Calculated properties

Task: estimate the rev-vdW-DF2 result for orthorhombic germanium monosulfide (space group Pnma, orthorhombic).
Answer: cell volume V 167.3 Å³ and number of atoms in the cell 8

Task: estimate the r2SCAN result for Lu1 N2 Ta1 (space group R3m, rhombohedral).
Answer: cell volume V (hexagonal axes, Z = 3) 140.6 Å³ and volume per atom 11.72 Å³